Calculated properties

CaAg₂SiSe₄ [I222], P substituting for Si (PSi), in the growth that favours it most by r2SCAN+rVV10 with HSE06 band edges => formation energy in the +1 charge state with the Fermi level at the valence band maximum 1.07 eV, formation energy in the 0 charge state with the Fermi level at the valence band maximum 1.35 eV, formation energy in the -1 charge state with the Fermi level at the valence band maximum 1.38 eV
Y2SnN [R-3m] by r²SCAN => reflectivity at 450 nm 54 %, reflectivity at 550 nm 51 %, reflectivity at 633 nm 53 %, reflectivity at 650 nm 53 %
Ba₂SiSe₄ [P2₁/m], P substituting for Si (PSi) by r2SCAN+rVV10 with HSE06 band edges (remark: further charges may be stable) => emission linewidth at 300 K for hole capture by the -1 charge state 0.47 eV
Ba₃O₂S [P-3m1], (10-12) facet, outermost layer Ba, subsurface O by r²SCAN => surface energy per unit area 0.33 J/m²
ordered PbSe₀.₈Te₀.₂ [C2/m], +1.5% uniaxial strain along [001] by r²SCAN (remark: without LO-TO splitting) => highest optical phonon frequency at Γ 133 cm⁻¹
CaLa₅Ir₄ [C2/m] by r²SCAN => 400–700 nm absorption cross section per volume of a sphere in water in the small-particle limit 13 μm²/μm³, 700–1350 nm absorption cross section per volume of a sphere in water in the small-particle limit 6.8 μm²/μm³
Ti₆PtNiSi₈ [Pm], neutral Pt-on-Si antisite defect (PtSi) (site 4 of 8), 32-atom cell by PBEsol => DOS within ~0.4 eV of EF 0.618 states/eV per atom
Ba₃MnMo₂O₉ [C2] by HSE06 => maximum absolute local magnetic moment on Mn (atomic-sphere integration) 4.18 Bohr magnetons, maximum absolute local magnetic moment on Mo (atomic-sphere integration) 0.44 Bohr magnetons
LaCoSn [P4/nmm], double counting: fixed, bands: r2scan, kelvin: 600 by r2SCAN+DMFT at 600 K with a fixed double counting => relative change in ρ at one-tenth of the assumed scattering rate 44 %, electronic thermal conductivity κe in the paramagnetic state at 600 K from DMFT 7.5 W m⁻¹ K⁻¹
CuAu-ordered Ga2AsP [P-4m2], holes by r2SCAN+SOC => largest ratio of power factor to scattering time at 300 K with a thermopower of at least 100 μV/K in magnitude 8.4 ×10¹⁰ W/(m K² s), largest ratio of power factor to scattering time at 600 K with a thermopower of at least 100 μV/K in magnitude 35 ×10¹⁰ W/(m K² s)
SrNi [R-3m] by r2SCAN+rVV10 => electric field gradient Vzz at Sr -3.69 ×10²¹ V/m², EFG asymmetry (Sr) 0.00, unsigned quadrupole coupling constant (QCC) of Sr 27.2 MHz, frequency of the uppermost Sr NQR line 4.53 MHz, electric field gradient Vzz at Ni -2.57 ×10²¹ V/m², EFG asymmetry (Ni) 0.00
ScBN2 [P3m1] by PBEsol => atomic volume 10.0 Å3/atom
AgGaOS [P2₁/c] by r²SCAN => E_hull 103 meV/atom, E_coh per atom 3.89 eV/atom, mass density 5.11 g/cc
Ca₂PtGa₃ [P6₃/mmc] by r²SCAN => CIELAB lightness 78, CIELAB a* (+ red, − green) 3, color parameter b* 2, chroma C* 3
Sr5InS6 [C2/m] by r2SCAN+rVV10 => electric field gradient Vzz at In -0.136 ×10²¹ V/m², EFG asymmetry (In) 0.41, unsigned quadrupole coupling constant (QCC) of In 2.53 MHz, frequency of the uppermost In NQR line 0.416 MHz
NbW5Mo [Fmm2], -1% biaxial strain in the (010) plane by HSE06 => calculated energy band gap 0.00 eV
CdSnGeAsP [P1] by r²SCAN => reflectivity at 450 nm 45 %, reflectivity at 550 nm 45 %, reflectivity at 633 nm 46 %, reflectivity at 650 nm 46 %
FeIn₂SnO₆ [P1] by r2SCAN+U => ⟨μ_spin(Fe)⟩ including induced moments 4 Bohr magnetons
Na2YPuO4 [P2/m] by r²SCAN => unsigned on-site spin magnetic moment (Pu, w/ SOC) 4.18 Bohr magnetons
ordered Ba₀.₂₅Sr₀.₇₅S [P4/mmm], (111) facet, outermost layer a half-occupied layer of BaS, subsurface SrS, from the bulk band edges by r2SCAN+rVV10 => surface ionization potential (IP) 4.70 eV
RbInCr2O8 [C2/m] by r²SCAN => E_hull 0.0 meV/atom, E_coh per atom 4.68 eV/atom, mass density 3.53 g/cc
PtCuZn₂ [I4/mmm] by r²SCAN => stiffness coefficient c11 197 GPa, stiffness coefficient c12 140 GPa, stiffness coefficient c13 153 GPa, stiffness coefficient c33 198 GPa, stiffness coefficient c44 72.0 GPa, stiffness coefficient c66 73.9 GPa
Ac₂MgIn [Fm-3m], (110) facet by PBEsol => surface energy per unit area 0.76 J/m²
indium(III) fluoride [R-3c] by PBEsol => calculated lowest direct bandgap 4.21 eV; vs lab value: band gap 8.2 eV